DFT results

- LaHfN2 in R-3m: r2SCAN meta-GGA phonon-limited resistivity at 300 K along the best direction in r2SCAN 18.74 μΩ cm, ratio of the highest to the lowest resistivity by direction in r2SCAN 1.66, phonon-limited resistivity at 77 K by Ziman's formula in r2SCAN 2.53 μΩ cm, rise of the phonon-limited resistivity with temperature at 300 K 0.41 % per K, Drude lifetime of the electrons at 300 K in r2SCAN 8.1 fs, plasma energy in r2SCAN 5.29 eV
- ScCd3 in P63/mmc: r2SCAN meta-GGA phonon-limited resistivity at 300 K along the best direction in r2SCAN 18.70 μΩ cm, ratio of the highest to the lowest resistivity by direction in r2SCAN 1.02, phonon-limited resistivity at 77 K by Ziman's formula in r2SCAN 3.53 μΩ cm, rise of the phonon-limited resistivity with temperature at 300 K in r2SCAN 0.351 % per K, Drude lifetime of the electrons at 300 K in r2SCAN 13.0 fs, plasma energy in r2SCAN 4.47 eV
- LaI2 in I4/mmm: r2SCAN meta-GGA phonon-limited resistivity at 300 K along the best direction in r2SCAN 44.84 μΩ cm
- Ni3In2S2 in R-3m: r2SCAN meta-GGA phonon-limited resistivity at 300 K along the best direction in r2SCAN 20.58 μΩ cm, ratio of the highest to the lowest resistivity by direction in r2SCAN 2.27, phonon-limited resistivity at 77 K by Ziman's formula in r2SCAN 3.79 μΩ cm, rise of the phonon-limited resistivity with temperature at 300 K in r2SCAN 0.38 % per K, Drude lifetime of the electrons at 300 K in r2SCAN 18.3 fs, plasma energy in r2SCAN 3.25 eV
- BiHf₂P in P6₃/mmc, hexagonal: r2SCAN meta-GGA phonon-limited resistivity at 300 K along the best direction in r2SCAN 32.17 μΩ cm, ratio of the highest to the lowest resistivity by direction in r2SCAN 1.08, phonon-limited resistivity at 77 K by Ziman's formula in r2SCAN 5.77 μΩ cm, rise of the phonon-limited resistivity with temperature at 300 K in r2SCAN 0.36 % per K, Drude lifetime of the electrons at 300 K in r2SCAN 24.7 fs, plasma energy in r2SCAN 2.45 eV
- NaLiAu in Imma: r2SCAN meta-GGA phonon-limited resistivity at 300 K along the best direction in r2SCAN 4.86 μΩ cm, ratio of the highest to the lowest resistivity by direction in r2SCAN 2.61, phonon-limited resistivity at 77 K by Ziman's formula in r2SCAN 1.47 μΩ cm, rise of the phonon-limited resistivity with temperature at 300 K in r2SCAN 0.364 % per K, Drude lifetime of the electrons at 300 K in r2SCAN 17.5 fs, plasma energy in r2SCAN 5.87 eV
- Al₆Hf in Cmmm, orthorhombic: r2SCAN meta-GGA phonon-limited resistivity at 300 K along the best direction in r2SCAN 8.79 μΩ cm, ratio of the highest to the lowest resistivity by direction in r2SCAN 1.7, phonon-limited resistivity at 77 K by Ziman's formula 1.04 μΩ cm, rise of the phonon-limited resistivity with temperature at 300 K in r2SCAN 0.397 % per K, Drude lifetime of the electrons at 300 K in r2SCAN 13.2 fs, plasma energy in r2SCAN 6.01 eV
- CsCl-type RhSc: r2SCAN meta-GGA phonon-limited resistivity at 300 K along the best direction in r2SCAN 3.64 μΩ cm, ratio of the highest to the lowest resistivity by direction in r2SCAN 1, phonon-limited resistivity at 77 K by Ziman's formula in r2SCAN 0.52 μΩ cm, rise of the phonon-limited resistivity with temperature at 300 K in r2SCAN 0.37 % per K, Drude lifetime of the electrons at 300 K 65.6 fs, plasma energy in r2SCAN 4.53 eV
- Hf₂CP in P6₃/mmc, hexagonal: r2SCAN meta-GGA phonon-limited resistivity at 300 K along the best direction in r2SCAN 18.73 μΩ cm, ratio of the highest to the lowest resistivity by direction in r2SCAN 5.46, phonon-limited resistivity at 77 K by Ziman's formula in r2SCAN 2.97 μΩ cm, rise of the phonon-limited resistivity with temperature at 300 K in r2SCAN 0.42 % per K, Drude lifetime of the electrons at 300 K in r2SCAN 9.2 fs, plasma energy in r2SCAN 4.54 eV
- MgRh2Al in Fm-3m: r2SCAN meta-GGA phonon-limited resistivity at 300 K along the best direction in r2SCAN 2.83 μΩ cm, ratio of the highest to the lowest resistivity by direction in r2SCAN 1, phonon-limited resistivity at 77 K by Ziman's formula 0.36 μΩ cm, rise of the phonon-limited resistivity with temperature at 300 K in r2SCAN 0.381 % per K, Drude lifetime of the electrons at 300 K in r2SCAN 43.9 fs, plasma energy in r2SCAN 6.28 eV
- CaGa2 in P63/mmc: r2SCAN meta-GGA phonon-limited resistivity at 300 K along the best direction in r2SCAN 25.82 μΩ cm, ratio of the highest to the lowest resistivity by direction in r2SCAN 2.12, phonon-limited resistivity at 77 K by Ziman's formula in r2SCAN 4.86 μΩ cm, rise of the phonon-limited resistivity with temperature at 300 K in r2SCAN 0.362 % per K, Drude lifetime of the electrons at 300 K in r2SCAN 42.6 fs, plasma energy in r2SCAN 1.91 eV
- CdPdLa in P6̄2m, hexagonal: r2SCAN meta-GGA phonon-limited resistivity at 300 K along the best direction in r2SCAN 35.66 μΩ cm
- PtSrSb in I4₁md, tetragonal: r2SCAN meta-GGA phonon-limited resistivity at 300 K along the best direction in r2SCAN 36.98 μΩ cm, ratio of the highest to the lowest resistivity by direction in r2SCAN 1.06, phonon-limited resistivity at 77 K by Ziman's formula in r2SCAN 8.31 μΩ cm, rise of the phonon-limited resistivity with temperature at 300 K in r2SCAN 0.34 % per K, Drude lifetime of the electrons at 300 K in r2SCAN 9.4 fs, plasma energy in r2SCAN 3.67 eV
- MgRh2Ge in Fm-3m: r2SCAN meta-GGA phonon-limited resistivity at 300 K along the best direction in r2SCAN 9.64 μΩ cm, ratio of the highest to the lowest resistivity by direction in r2SCAN 1, phonon-limited resistivity at 77 K by Ziman's formula in r2SCAN 1.50 μΩ cm, rise of the phonon-limited resistivity with temperature at 300 K in r2SCAN 0.36 % per K, Drude lifetime of the electrons at 300 K 26.2 fs, plasma energy in r2SCAN 4.40 eV
- AlY₂Si₂ in Immm, orthorhombic: r2SCAN meta-GGA phonon-limited resistivity at 300 K along the best direction in r2SCAN 16.73 μΩ cm, ratio of the highest to the lowest resistivity by direction in r2SCAN 2.43, phonon-limited resistivity at 77 K by Ziman's formula in r2SCAN 2.74 μΩ cm, rise of the phonon-limited resistivity with temperature at 300 K in r2SCAN 0.392 % per K, Drude lifetime of the electrons at 300 K in r2SCAN 11.7 fs, plasma energy in r2SCAN 4.03 eV
- RhYGeH₂ in P6₃/mmc, hexagonal: r2SCAN meta-GGA phonon-limited resistivity at 300 K along the best direction in r2SCAN 34.51 μΩ cm
- Al₃ZnIr₄ in Im3̄m, cubic: r2SCAN meta-GGA phonon-limited resistivity at 300 K along the best direction in r2SCAN 2.27 μΩ cm, ratio of the highest to the lowest resistivity by direction in r2SCAN 1, phonon-limited resistivity at 77 K by Ziman's formula in r2SCAN 0.32 μΩ cm, rise of the phonon-limited resistivity with temperature at 300 K in r2SCAN 0.381 % per K, Drude lifetime of the electrons at 300 K in r2SCAN 65.5 fs, plasma energy in r2SCAN 5.74 eV
- Li2PdAg2 in R-3m: r2SCAN meta-GGA phonon-limited resistivity at 300 K along the best direction in r2SCAN 2.60 μΩ cm, ratio of the highest to the lowest resistivity by direction in r2SCAN 6.17, phonon-limited resistivity at 77 K by Ziman's formula in r2SCAN 0.62 μΩ cm, rise of the phonon-limited resistivity with temperature at 300 K in r2SCAN 0.367 % per K, Drude lifetime of the electrons at 300 K in r2SCAN 27.3 fs, plasma energy in r2SCAN 7.04 eV
- NiHoP₂ in I4̄m2, tetragonal: r2SCAN meta-GGA phonon-limited resistivity at 300 K along the best direction in r2SCAN 19.66 μΩ cm
- SrPtCd in P-62m: r2SCAN meta-GGA phonon-limited resistivity at 300 K along the best direction in r2SCAN 14.07 μΩ cm, ratio of the highest to the lowest resistivity by direction in r2SCAN 1.08, phonon-limited resistivity at 77 K by Ziman's formula in r2SCAN 3.03 μΩ cm, rise of the phonon-limited resistivity with temperature at 300 K in r2SCAN 0.34 % per K, Drude lifetime of the electrons at 300 K 21.4 fs, plasma energy in r2SCAN 3.98 eV
- Pd₂CaNaH₄ in P4/mmm, tetragonal: r2SCAN meta-GGA phonon-limited resistivity at 300 K along the best direction in r2SCAN 4.40 μΩ cm, ratio of the highest to the lowest resistivity by direction in r2SCAN 4.23, phonon-limited resistivity at 77 K by Ziman's formula in r2SCAN 0.53 μΩ cm, rise of the phonon-limited resistivity with temperature at 300 K 0.64 % per K, Drude lifetime of the electrons at 300 K in r2SCAN 26.7 fs, plasma energy in r2SCAN 5.57 eV
- AlPd₂Ca₂ in Immm, orthorhombic: r2SCAN meta-GGA phonon-limited resistivity at 300 K along the best direction in r2SCAN 6.49 μΩ cm, ratio of the highest to the lowest resistivity by direction in r2SCAN 5.99, phonon-limited resistivity at 77 K by Ziman's formula in r2SCAN 2.16 μΩ cm, rise of the phonon-limited resistivity with temperature at 300 K in r2SCAN 0.36 % per K, Drude lifetime of the electrons at 300 K in r2SCAN 18.9 fs, plasma energy in r2SCAN 4.46 eV
- InAc₃N in Pm3̄m, cubic: r2SCAN meta-GGA phonon-limited resistivity at 300 K along the best direction in r2SCAN 40.46 μΩ cm, ratio of the highest to the lowest resistivity by direction in r2SCAN 1, phonon-limited resistivity at 77 K by Ziman's formula in r2SCAN 7.38 μΩ cm, rise of the phonon-limited resistivity with temperature at 300 K in r2SCAN 0.361 % per K, Drude lifetime of the electrons at 300 K in r2SCAN 12.5 fs, plasma energy in r2SCAN 3.12 eV
- RuSc₂Si in Fm3̄m, cubic: r2SCAN meta-GGA phonon-limited resistivity at 300 K along the best direction in r2SCAN 32.78 μΩ cm, ratio of the highest to the lowest resistivity by direction in r2SCAN 1, phonon-limited resistivity at 77 K by Ziman's formula in r2SCAN 6.16 μΩ cm, rise of the phonon-limited resistivity with temperature at 300 K in r2SCAN 0.35 % per K, Drude lifetime of the electrons at 300 K in r2SCAN 9.3 fs, plasma energy in r2SCAN 4.02 eV